Computed values

crystal	symmetry	functional	result
cubic CrMnFe<sub>2</sub>	F-43m, No. 216	r²SCAN	chromium site moment -2.79 μB; manganese site moment 3.19 μB
orthorhombic YRuZn	Imma, No. 74	r²SCAN	yttrium site moment -0.05 μB; ruthenium site moment 0.58 μB
cubic Ba<sub>2</sub>RhZrO<sub>6</sub>	Fm-3m, No. 225	r²SCAN	rhodium site moment 0.49 μB; oxygen site moment 0.07 μB
LiTcF6	Fm-3m	r²SCAN	technetium site moment 1.10 μB; fluorine site moment 0.05 μB
trigonal Ba<sub>3</sub>In<sub>2</sub>PaO<sub>9</sub>	P-3m1, No. 164	r²SCAN	protactinium site moment 0.04 μB
cubic PuP<sub>2</sub>O<sub>7</sub>	Pa-3, No. 205	r2SCAN+U	plutonium site moment 3.56 μB
rhombohedral BaLa(BO<sub>3</sub>)<sub>2</sub>	R-3, No. 148	r²SCAN	oxygen site moment 0.11 μB
ZrCo2Al5	I4/mmm	r²SCAN	cobalt site moment 0.28 μB
trigonal Nb<sub>2</sub>VTe<sub>4</sub>Se<sub>2</sub>	P3m1, No. 156	r2SCAN+rVV10	vanadium site moment 1.38 μB
tetragonal CeInOS<sub>2</sub>	P4/nmm, No. 129	r²SCAN	cerium site moment 0.70 μB
Bi2NiCoO6	P21/c	r²SCAN	nickel site moment 1.52 μB; cobalt site moment -0.13 μB
tetragonal ScZr<sub>2</sub>Ga<sub>2</sub>	P4/mbm, No. 127	r²SCAN	scandium site moment 0.24 μB; zirconium site moment 0.17 μB
AgCu2PdCl6	P-1	r2SCAN+U+rVV10	palladium site moment 0.66 μB
NaSr2UF8	I4/mmm	r2SCAN+U	uranium site moment 2.57 μB
PdS2O6F2	P-3	r2SCAN+rVV10	palladium site moment 1.41 μB; oxygen site moment 0.05 μB
orthorhombic CaCoNi	Imma, No. 74	r²SCAN	calcium site moment -0.12 μB; nickel site moment 0.42 μB; cobalt site moment 1.78 μB
orthorhombic Fe<sub>3</sub>Ta<sub>2</sub>S<sub>8</sub>	Pbam, No. 55	r²SCAN	tantalum site moment -0.16 μB
orthorhombic CuPdO<sub>3</sub>	Cmc2<sub>1</sub>, No. 36	r²SCAN	copper site moment 0.63 μB; palladium site moment -0.05 μB
tetragonal BaCoAuP	P4/nmm, No. 129	r²SCAN	cobalt site moment 0.68 μB
cubic Ti<sub>2</sub>VIr	Fm-3m, No. 225	r²SCAN	titanium site moment -0.11 μB; vanadium site moment 1.83 μB; iridium site moment 0.05 μB
triclinic SrAg<sub>2</sub>NpCl<sub>8</sub>	P-1, No. 2	r2SCAN+rVV10	neptunium site moment 2.86 μB
orthorhombic VFe<sub>5</sub>Pt<sub>6</sub>	Cmmm, No. 65	r²SCAN	vanadium site moment -1.74 μB
tetragonal Ti<sub>2</sub>VCo<sub>3</sub>	P4/mmm, No. 123	r²SCAN	titanium site moment -0.28 μB; vanadium site moment 0.74 μB
cubic NiFeCr<sub>4</sub>S<sub>8</sub>	F-43m, No. 216	r²SCAN	nickel site moment -1.08 μB; iron site moment -3.43 μB; chromium site moment 2.71 μB
monoclinic Na<sub>3</sub>Mg<sub>2</sub>FeO<sub>6</sub>	C2/m, No. 12	r2SCAN+U	iron site moment 2.89 μB
monoclinic Fe<sub>2</sub>Pd<sub>8</sub>Cu	C2/m, No. 12	r²SCAN	iron site moment 3.51 μB; copper site moment 0.05 μB
HfNbMnCo	F-43m	r²SCAN	hafnium site moment -0.07 μB; manganese site moment 0.06 μB; cobalt site moment 1.43 μB
tetragonal Mn<sub>2</sub>FeIr	I-4m2, No. 119	r²SCAN	iron site moment 3.06 μB; iridium site moment 0.28 μB
tetragonal Ni<sub>3</sub>Rh<sub>4</sub>Si	I4/mmm, No. 139	r²SCAN	rhodium site moment 0.24 μB
monoclinic NiH<sub>2</sub>P<sub>2</sub>O<sub>6</sub>·6H<sub>2</sub>O	P2<sub>1</sub>/c, No. 14	r2SCAN+U+rVV10	nickel site moment 1.74 μB
Ba8PtAu2Zn	P2/m	r²SCAN	zinc site moment 0.12 μB
trigonal InGaUBr<sub>6</sub>	P-31c, No. 163	r2SCAN+U	uranium site moment 1.98 μB